At the PBEsol level, orthorhombic Cr5Sn [Cmmm] shows a cell volume V of 150.5 Å³, a number of atoms in the cell of 12 and a volume per atom of 12.54 Å³.
According to PBEsol, cubic Sc3ZnC [Pm-3m] has a cell volume V of 88.52 Å³, a number of atoms in the cell of 5 and a volume per atom of 17.70 Å³.
According to SevenNet-l3i5 (machine-learned potential), orthorhombic MoRh5 [Cmmm] has a cell volume V of 173.8 Å³, a number of formula units Z of 2 and a volume per atom of 14.49 Å³.
According to PBE, trigonal HfTa2C2Si [P3m1] has a cell volume V (6 atoms) of 82.05 Å³.
According to rev-vdW-DF2, 2H-MoTe2 has a cell volume V of 152.1 Å³, a number of formula units Z of 2 and a volume per atom of 25.35 Å³.
According to PBEsol, tetragonal Au4Ag4Cd [I4/mmm] has a cell volume V (18 atoms) of 307.0 Å³ and a volume per atom of 17.06 Å³.
According to r²SCAN+rVV10, trigonal Bi3SCl7 [P3m1] has a cell volume V of 329.3 Å³ and a number of formula units Z of 1.
At the PBEsol level, orthorhombic Cd3HgS2Se2 [Pmm2] shows a cell volume V (8 atoms) of 212.0 Å³.